Computed values

HSE run on KNaUF6 (P-3) finished: largest unsigned sphere-projected magnetic moment among uranium sites = 1.69 Bohr magnetons
HSE run on VNpKO6 (C2, No. 5) finished: largest unsigned sphere-projected magnetic moment among neptunium sites = 0.81 Bohr magnetons
HSE run on RbTlV2Cl8 (R-3) finished: largest unsigned sphere-projected magnetic moment among vanadium sites = 1.66 Bohr magnetons
HSE run on Ba3TiTa2O9 (P-1) finished: largest unsigned sphere-projected magnetic moment among titanium sites = 1.08 Bohr magnetons
HSE run on FeBrO2 (P2/c, No. 13) finished: largest unsigned sphere-projected magnetic moment among iron sites = 4.07 Bohr magnetons
HSE run on PaS2 (P-62m, No. 189) finished: largest unsigned sphere-projected magnetic moment among protactinium sites = 0.89 Bohr magnetons
HSE run on CoPO5H (P-1, No. 2) finished: largest unsigned sphere-projected magnetic moment among cobalt sites = 0.96 Bohr magnetons
HSE run on CsPdP2O7 (C2) finished: largest unsigned sphere-projected magnetic moment among palladium sites = 0.54 Bohr magnetons, largest unsigned sphere-projected magnetic moment among oxygen sites = 0.11 Bohr magnetons
HSE run on Mn2Tl3Br2Cl5 (I4/mmm, No. 139) finished: largest unsigned sphere-projected magnetic moment among manganese sites = 4.43 Bohr magnetons
HSE run on Mn3Cl7F (Cm, No. 8) finished: largest unsigned sphere-projected magnetic moment among manganese sites = 4.21 Bohr magnetons, largest unsigned sphere-projected magnetic moment among chlorine sites = 0.12 Bohr magnetons, largest unsigned sphere-projected magnetic moment among fluorine sites = 0.11 Bohr magnetons
HSE run on CaP3O9 (C2221, No. 20) finished: largest unsigned sphere-projected magnetic moment among oxygen sites = 0.28 Bohr magnetons
HSE run on TiMnHgI6 (P312, No. 149) finished: largest unsigned sphere-projected magnetic moment among manganese sites = 4.59 Bohr magnetons, largest unsigned sphere-projected magnetic moment among titanium sites = 1.58 Bohr magnetons
HSE run on NbNa3Br7 (Cm, No. 8) finished: largest unsigned sphere-projected magnetic moment among niobium sites = 0.70 Bohr magnetons
HSE run on RhZnTeO6 (P-31c, No. 163) finished: largest unsigned sphere-projected magnetic moment among rhodium sites = 0.57 Bohr magnetons
HSE run on CoCr3P4O16 (Pm, No. 6) finished: largest unsigned sphere-projected magnetic moment among cobalt sites = 3.06 Bohr magnetons, largest unsigned sphere-projected magnetic moment among chromium sites = 2.42 Bohr magnetons, largest unsigned sphere-projected magnetic moment among oxygen sites = 0.15 Bohr magnetons
HSE run on TlCu2ZrF8 (C2/m) finished: largest unsigned sphere-projected magnetic moment among copper sites = 0.43 Bohr magnetons